Task: estimate the r2SCAN result for V3Ru2Rh (space group P4/mmm).
Answer: V–Ru nearest-neighbor distance 2.59 Å and V–Rh nearest-neighbor distance 2.63 Å

Task: estimate the r2SCAN-L result for rock-salt aluminum monophosphide.
Answer: mean density of states in a window of roughly ±0.2 eV centred on EF 0.314 states/eV per atom, average vF 6.070 10⁵ m/s and relative energy vs. the sphalerite-type polymorph 377.0 meV/atom

Q: What does PBEsol give for rhombohedral cesium triiodogermanate (remark: without LO-TO splitting)?
A: The highest phonon wavenumber at q = 0 (without LO–TO splitting) is 88 cm⁻¹.

Task: estimate the r2SCAN result for lithium superoxide (space group Pbca).
Answer: Vzz(Li) 0.21 ×10²¹ V/m², electric field gradient asymmetry η at the lithium nucleus 0.46, absolute value of eQV_zz/h at the lithium nucleus 0.205 MHz and highest Li NQR frequency 0.106 MHz

Task: estimate the r2SCAN+rVV10 result for PbTlCsBr6 (space group P312).
Answer: m* of holes parallel to the (001) plane 9.7 m₀ and effective mass of holes in the c direction 13 m₀

Task: estimate the r2SCAN result for Tb2FeSi2 (space group C2/m).
Answer: imaginary part of the interband dielectric function at 0.5 eV 39, imaginary part of the interband dielectric function at 0.75 eV 30, imaginary part of the interband dielectric function at 1 eV 28, imaginary part of the interband dielectric function at 1.25 eV 25, imaginary part of the interband dielectric function at 1.5 eV 21 and imaginary part of the interband dielectric function at 2 eV 17

Q: What does r2SCAN+rVV10 give for C13H17BrN2O (space group P21)?
A: The absolute value of eQV_zz/h at the bromine nucleus is 44.2 MHz and the highest Br NQR frequency is 23.4 MHz.

Q: What does r2SCAN give for Mo2Ta3Ti (space group P4/mmm)?
A: The Vzz(Ti) is -0.42 ×10²¹ V/m², the electric field gradient asymmetry η at the titanium nucleus is 0.00, the absolute value of eQV_zz/h at the titanium nucleus is 2.49 MHz and the highest Ti NQR frequency is 0.534 MHz.